Computed values

According to DFT (r2SCAN), monoclinic Mg13Ir (C2/m) has a partial DOS of Ir 5d states at EF per eV and Ir atom of 0.30.

At the DFT (r2SCAN) level, monoclinic Li5SbO5 (C2/m) shows a net magnetic moment μ of 0.00 μB per atom.

According to r2SCAN+rVV10, cubic MoRuSi (F-43m) has a bulk elastic modulus of 231 GPa.

According to r2SCAN+SOC, n-type conduction in monoclinic Sn3SeS3 (P21/m) (remark: The undoped crystal's own electrons and holes change the coefficient by 10 μV/K or more up to 10¹⁹ per cm³ at 300 K, up to 10²⁰ at 600 K and up to 10²⁰ at 900 K, and the second set's often at heavier doping and lower temperature too. Those values, of which some even have their sign reversed, hang on the overlap, and on giving electrons and holes the same relaxation time. r2SCAN can close a real gap. HSE06 gives these bands a gap of 0.20 eV) has a S (600 K, doping 1e+18 cm⁻³) of 7 μV/K, a S (600 K, doping 1e+19 cm⁻³) of -10 μV/K, a S (600 K, doping 1e+20 cm⁻³) of -135 μV/K and a S (600 K, doping 1e+21 cm⁻³) of -99 μV/K.

At the hybrid DFT (HSE06) level, an alpha-magnesium sulphate(112) slab (O termination above O and O, from the bulk band edges) shows a surface IP of 9.48 eV.

At the DFT (r2SCAN) level, triclinic Ba2PbYbO6 (P-1) shows a hole mass 2° off the ab-plane normal of 2.0 m_0, a hole band mass in a direction inclined at 14° to [100] of 3.8 m_0 and a mh* (14° from b) of 4.6 m_0.

At the DFT (r2SCAN) level, orthorhombic LiPrSn2 (Cmcm) shows an unscreened intraband plasma energy of 3.29 eV, an unscreened plasma energy (minimum over polarisation directions) of 1.90 eV, a lowest plasmon frequency of 13.20 eV, an αs (opaque sample) of 44 %, a visible light transmittance of a 10 nm film of 26 % and a hyperbolic spectral bandwidth Δ(ħω) of 0.00 eV.

At the r2SCAN+rVV10 level, Al2SbP (I-42d) shows a minimum aluminum–phosphorus bond distance d_min of 2.39 Å and a minimum aluminum–antimony bond distance d_min of 2.65 Å.

At the hybrid DFT (HSE06) level, orthorhombic CaYGe2 (Amm2) shows a calculated band-gap energy of 0.00 eV.

According to DFT (r2SCAN), tetragonal FeCoIr2 (P4/mmm) has a plasma frequency ωp of 4.28 eV, a vF,rms of 3.99 ×10⁵ m/s, a ρλ of 11.7 ×10⁻¹⁶ Ω m², a smallest intraband plasma frequency of 4.23 eV, a largest intraband plasma frequency of 4.31 eV and a figure of merit ρλ along the optimal transport axis of 11.0 ×10⁻¹⁶ Ω m².

At the DFT (r2SCAN) level, cubic MnRhZnGa (F-43m) shows a CIE L* of 71, a CIELAB red-green coordinate a* of -2, a CIELAB b* of 7 and a chroma C* of 7.

According to DFT (r2SCAN), hexagonal ScGaO3 (P63/mmc) has a ΔE(VB1–VB2) of 0.40 eV.

At the r2SCAN+rVV10 level, rhombohedral La2Al2Se (R-3m) shows an E_f of -1.24 eV/atom.

At the DFT (r2SCAN) level, monoclinic Ta2Cr4Zn3C3 (C2/c) shows a DOS(EF) (with SOC) of 0.24 per eV per atom and a cohesive energy including spin-orbit coupling of 4.89 eV/atom.

At the DFT (r2SCAN) level, monoclinic Pd6PtAu2 (C2/m) shows an elastic stiffness constant C11 of 253 GPa, an elastic stiffness constant C12 of 163 GPa, an elastic stiffness constant C13 of 139 GPa, an elastic stiffness constant C22 of 229 GPa, an elastic stiffness constant C23 of 166 GPa and an elastic stiffness constant C33 of 245 GPa.

At the r2SCAN+D4 level, monoclinic Li4CdN2 (C2/m) (+1.2% isotropic strain within the (0001) plane) shows a mean atomic volume of 11.1 Å³/atom.

According to DFT (r2SCAN), a-AsSeS (atomic ratio As:Se:S = 8:87:5) (remark: a learned potential made the glass) has a static dielectric constant ε0 of 7.88.

At the r2SCAN+rVV10 level, orthorhombic CsNaTl2Cl4 (Imma) shows an electron occupation of the 5p subshell per cesium atom of 6.0, a DOS-weighted average of E − E_VBM over occupied Cs 5p states of -6.93 eV, an electron occupation of the 6s subshell per thallium atom of 1.9, a DOS-weighted average of E − E_VBM over occupied Tl 6s states of -3.59 eV, an electron occupation of the 6p subshell per thallium atom of 0.7 and an electron occupation of the 3p subshell per chlorine atom of 5.6.

At the r2SCAN+rVV10 level, monoclinic Pu2HBr3 (C2/m) shows a DOS(EF) (with SOC) of 0.60 per eV per atom.

According to DFT (r2SCAN), hexagonal BaLaPd4Sn2 (P-6m2) has a plasma frequency ωp of 5.01 eV, a vF,rms of 6.17 ×10⁵ m/s, a ρλ of 13.6 ×10⁻¹⁶ Ω m², a smallest intraband plasma frequency of 1.73 eV, a largest intraband plasma frequency of 6.01 eV and a figure of merit ρλ along the optimal transport axis of 9.65 ×10⁻¹⁶ Ω m².

At the DFT-PBEsol level, tetragonal CoPtAl2 (P4/mmm) shows a calculated band-gap energy of 0.00 eV.

According to r2SCAN+rVV10, P63/mmc Ti2GaN(0001) on F-43m ZnS(110) has a shortest nearest-neighbour distance across the interface of 2.42 Å and an interface dipole potential step ΔV of 0.817 eV.

According to r2SCAN+rVV10, hexagonal Sr5As3H (P63/mcm) has a calculated band-gap energy of 1.03 eV.

According to DFT (r2SCAN), orthorhombic Sr2ScAlO5 (Cmc21) (T = 300 K) has a median heat-carrier speed in the most thermally conductive direction of 2.4 km s⁻¹ and a median relaxation time of heat-carrying phonons along the highest-κ direction of 4.0 ps.

At the DFT (r2SCAN) level, triclinic Au8In2Bi (P-1) shows an elastic stiffness constant C11 of 76.6 GPa, an elastic stiffness constant C12 of 69.8 GPa, an elastic stiffness constant C13 of 72.8 GPa, an elastic stiffness constant C22 of 164 GPa, an elastic stiffness constant C23 of 91.2 GPa and an elastic stiffness constant C33 of 125 GPa.

At the r2SCAN+rVV10 level, cubic Ho3ScO6 (Ia-3) shows a ρ of 7.65 g/cm³ and an energy above the convex hull of competing phases of 26 meV per atom.

According to r2SCAN+rVV10 with HSE06 band edges, the Rb_Pd defect in orthorhombic Rb2Pd3Se4 (Fddd) (8a site, fractional coordinates 0.12, 0.12, 0.12, growth limit where the defect forms most readily) has a defect formation energy at mid-gap of 2.50 eV.

At the r2SCAN+rVV10 with HSE06 band edges level, Eu on Na's site in Na2PbI4 (Cmmm) shows a transition level (-/+) above Ev of 2.93 eV, a transition level (-/+) below Ec of 0.64 eV, a double acceptor level (2-/-) above Ev of 3.28 eV and a double acceptor level (2-/-) below Ec of 0.29 eV.

At the HSE06+SOC level, n-type conduction in monoclinic LiAuF4 (lithium tetrafluoroaurate) (C2/c) shows a S (300 K, doping 1e+18 cm⁻³) of -749 μV/K, a S (300 K, doping 1e+19 cm⁻³) of -551 μV/K, a S (300 K, doping 1e+20 cm⁻³) of -359 μV/K and a S (300 K, doping 1e+21 cm⁻³) of -191 μV/K.

According to MACE-MPA-0 (machine-learned potential), Ag5Se (P-62m) has an E_f of 0.03 eV/atom.

At the DFT (r2SCAN) level, tetragonal MoCr2Rh5 (I4/mmm) shows a bulk elastic modulus of 235 GPa.

At the r2SCAN+rVV10 level, CdNpCl6 (C2/m) shows a largest magnetic moment from the spin density integrated over an atomic sphere of 2.85 μB.